Q: What does LDA give for S2Se2TiZr in P2_1/m (superlattice, 2/2 stacking)?
A: The near-Fermi-level density of states (DOS, window half-width ≈ 0.4 eV) is 0.235 states/eV per atom.

Task: estimate the SOGGA result for Co substituting for Ni (4-fold site) in CaLa2Ni4Ga2 in C2/m (1 in 12).
Answer: near-Fermi-level density of states (DOS, window half-width ≈ 0.4 eV) 0.713 states/eV per atom

Task: estimate the optB86b-vdW result for Al3CuPt2 in P4/mmm.
Answer: near-Fermi-level density of states (DOS, window half-width ≈ 0.4 eV) 0.287 states/eV per atom

Task: estimate the SCAN+rVV10 result for a neutral Ta vacancy in TaRu3B in Pm-3m (35-atom cell).
Answer: near-Fermi-level density of states (DOS, window half-width ≈ 0.4 eV) 0.462 states/eV per atom

Task: estimate the rVV10 result for titanium ditelluride in Cm.
Answer: near-Fermi-level density of states (DOS, window half-width ≈ 0.4 eV) 0.759 states/eV per atom

Task: estimate the PBEsol result for Ag12Al5Ga in P-62m.
Answer: near-Fermi-level density of states (DOS, window half-width ≈ 0.4 eV) 0.270 states/eV per atom and enthalpy of mixing ΔH_mix from the P-62m end members Ag2Al and Ag2Ga 0.915 meV per atom

Q: What does rVV10 give for bismuth incorporated on the selenium sublattice (Bi_{Se}) (next to 1 Pt and 2 Sn) in PtSe8Sn2V in P2/m (1 out of 16)?
A: The near-Fermi-level density of states (DOS, window half-width ≈ 0.4 eV) is 0.481 states/eV per atom, the near-EF spin polarization is 29.48 %, the cell spin magnetic moment is 1.738 μ_B and the largest atomic spin magnetic moment is 1.373 μ_B.

Task: estimate the PBEsol result for a neutral silicon-on-zinc antisite defect (Si_{Zn}) (4-fold site) in Al4SiSr2Zn3 in P-4m2 (30-atom simulation cell).
Answer: near-Fermi-level density of states (DOS, window half-width ≈ 0.4 eV) 0.302 states/eV per atom

Task: estimate the r²SCAN+SOC result for Mg3LaAl8 in P3m1.
Answer: near-Fermi-level density of states (DOS, window half-width ≈ 0.4 eV) 0.389 states/eV per atom

Task: estimate the HSE06 result for arsenic incorporated on the germanium sublattice (As_{Ge}) (site 2 of 7) in Ge6Sn in Imm2 (1 out of 24).
Answer: near-Fermi-level density of states (DOS, window half-width ≈ 0.4 eV) 0.137 states/eV per atom

Task: estimate the r²SCAN-L result for Ti4SnSb in P-6m2 (1 + 1 superlattice).
Answer: near-Fermi-level density of states (DOS, window half-width ≈ 0.4 eV) 1.047 states/eV per atom

Q: What does PBEsol give for germanium incorporated on the aluminum sublattice (Ge_{Al}) in AlCoPt2 in I4/mmm (1 out of 8)?
A: The near-Fermi-level density of states (DOS, window half-width ≈ 0.4 eV) is 0.717 states/eV per atom, the near-EF spin polarization is -57.27 %, the cell spin magnetic moment is 16.02 μ_B and the largest atomic spin magnetic moment is 1.689 μ_B.

Task: estimate the optB86b-vdW result for Cu2O3Sr in Cmmm.
Answer: near-Fermi-level density of states (DOS, window half-width ≈ 0.4 eV) 0.305 states/eV per atom

Q: What does r²SCAN+SOC give for a neutral palladium-site vacancy (V_{Pd}) in Al5BaPd2 in Immm (32-atom simulation cell)?
A: The near-Fermi-level density of states (DOS, window half-width ≈ 0.4 eV) is 0.342 states/eV per atom.

Q: What does optPBE-vdW give for Ga3InLa2Ni4 in P-4m2?
A: The near-Fermi-level density of states (DOS, window half-width ≈ 0.4 eV) is 0.764 states/eV per atom.

Task: estimate the HISS result for a neutral Sb vacancy in a sheet of TiSbSe4 (36-atom cell).
Answer: near-Fermi-level density of states (DOS, window half-width ≈ 0.4 eV) 0.126 states/eV per atom

Task: estimate the r²SCAN+D3(BJ)-ATM result for neutral interstitial magnesium (Mg_{i}) in LaMg4Sr in F-43m (24-atom simulation cell).
Answer: near-Fermi-level density of states (DOS, window half-width ≈ 0.4 eV) 0.714 states/eV per atom

Task: estimate the PBEsol result for W3MoGe2Si6 in Pm (+2% uniaxial strain along [010]).
Answer: near-Fermi-level density of states (DOS, window half-width ≈ 0.4 eV) 0.160 states/eV per atom, strain energy Es 7.119 meV per atom and σ_uniaxial (tensile > 0) 8.305 GPa

Q: What does PBEsol give for a neutral Mo vacancy in ZnMoN2 in P63mc (32-atom cell)?
A: The near-Fermi-level density of states (DOS, window half-width ≈ 0.4 eV) is 0.215 states/eV per atom.

Q: What does HSE06 give for Li2LaYCu4P4 in P-3m1 (2 + 2 superlattice)?
A: The near-Fermi-level density of states (DOS, window half-width ≈ 0.4 eV) is 0.046 states/eV per atom.

Task: estimate the PBEsol result for Ca4InMg6Zn3 in P1.
Answer: near-Fermi-level density of states (DOS, window half-width ≈ 0.4 eV) 0.558 states/eV per atom and enthalpy of mixing ΔH_mix from the C2/m end members Ca2Mg3Zn2 and Ca2Mg3In2 4.263 meV per atom

Q: What does HSE03+SOC give for TaNb6VSe4 in I4mm?
A: The near-Fermi-level density of states (DOS, window half-width ≈ 0.4 eV) is 0.488 states/eV per atom.

Task: estimate the PBEsol result for antiperovskite La3InO in Pm-3m.
Answer: near-Fermi-level density of states (DOS, window half-width ≈ 0.4 eV) 0.694 states/eV per atom

Q: What does HSE06 give for carbon incorporated on the nitrogen sublattice (C_{N}) (site 2 of 2) in ordered Ba0.5Ca0.5N2 in C2 (1 out of 16)?
A: The near-Fermi-level density of states (DOS, window half-width ≈ 0.4 eV) is 0.312 states/eV per atom.